DFT results

[DFT-PBE] BaLaON (space group P21/c): cell volume V (16 atoms) = 323.0 Å³
[PET-OMat-S (machine-learned potential)] AuMgCuZn (space group F-43m): cell volume V (16 atoms) = 247.6 Å³
[rSCAN] half-Heusler ScNiBi (space group F-43m): cell volume V = 239.2 Å³, number of atoms in the cell = 12
[DFT-r2SCAN] Pa4N5Te3 (space group I4/mmm): cell volume V = 971.0 Å³, number of atoms in the cell = 48, volume per atom = 20.23 Å³
[SevenNet-l3i5 (machine-learned potential)] Rh5Cu (space group P-3m1): cell volume V = 83.58 Å³, number of formula units Z = 1
[PET-OMAD-S (machine-learned potential)] Ti2GeSi3 (space group P2/c): cell volume V = 170.4 Å³, number of atoms in the cell = 12
[r2SCAN+U+rVV10] Tl2Mn3Cl8 (space group R-3m): cell volume V (hexagonal axes, Z = 3) = 1069 Å³, volume per atom = 27.42 Å³
[rVV10] ZrWS2Te2 (space group P3m1): cell volume V = 147.1 Å³, number of atoms in the cell = 6, volume per atom = 24.51 Å³